Hg2CdMnO6 in P-1 by r2SCAN+U => calculated least direct gap 0.42 eV, calculated band gap with spin-orbit coupling 0.42 eV
CrHfTaO6 in P42nm by r2SCAN+U => electron mass (in the ab plane) 1.9 m_e, electron mass (along c) 1.1 m_e
TiCuZn2 in P4/mmm by r2SCAN => electrons per atom (filled shells, Ti 3d) 3.2, band centre from the Fermi level (filled shells, Ti 3d) -1.53 eV, electrons per atom (filled shells, Cu 3d) 9.8, band centre from the Fermi level (filled shells, Cu 3d) -3.23 eV, electrons per atom (filled shells, Zn 3d) 9.9, band centre from the Fermi level (filled shells, Zn 3d) -7.43 eV
C5H16N2O11S2U in P-1 by r2SCAN+rVV10 => electrons per atom (filled shells, U 5f) 2.6, band centre from the valence band top (filled shells, U 5f) -1.84 eV, electrons per atom (filled shells, C 2p) 3.0, band centre from the valence band top (filled shells, C 2p) -4.84 eV, electrons per atom (filled shells, O 2p) 4.8, band centre from the valence band top (filled shells, O 2p) -2.69 eV
BaAgO4 in P-1 by HSE06 (remark: without LO-TO splitting) => top optical phonon 1278 cm⁻¹
Ge2TeSe in Pm, interstitial Se by r2SCAN+rVV10 with HSE06 band edges (remark: further charges may be stable) => transition level above valence band (0/-2) 0.16 eV, transition level below conduction band (0/-2) 0.04 eV
KTa3O6(TeO3)2 in Pbcm by r2SCAN => energy above hull 0.0 meV/atom, cohesive energy 5.92 eV/atom, density 6.59 g/cm³, formation energy with spin-orbit coupling -2.395 eV/atom
BaSbBr in P2_1/m, at 300 K by r2SCAN+rVV10 (remark: metallic, and in good metals electrons carry most of the heat; the lattice part leaves out scattering by electrons, so may be too high) => lattice thermal conductivity (a) 2.9 W/(m K), lattice thermal conductivity (b) 3.5 W/(m K), lattice thermal conductivity (c) 1.9 W/(m K)
Ni3Co3Ga2 in Pmmm, +2.4% biaxial strain in the (001) plane by CHGNet 0.3.0 (machine-learned potential) => energy relative to the unstrained cell 2.741 meV/atom, mean in-plane stress, positive in tension 1.539 GPa
TlScSe2 in R-3m by HSE06 with spin–orbit coupling => undoped conductivity over relaxation time (a, 600 K) 0.00084 ×10¹⁸ per Ω m s, undoped conductivity over relaxation time (a, 900 K) 0.027 ×10¹⁸ per Ω m s, undoped conductivity over relaxation time (c, 600 K) 0.0023 ×10¹⁸ per Ω m s, undoped conductivity over relaxation time (c, 900 K) 0.068 ×10¹⁸ per Ω m s
AuInSb in R-3m by PBEsol => lowest optical phonon at the zone centre (negative if imaginary) 37.92 cm⁻¹
Cs2PrNdS4 in P2/m by r2SCAN+rVV10 => hole mass (along a) 0.77 m_e, hole mass (along b) 0.77 m_e, hole mass (normal to the ab plane) 3.8 m_e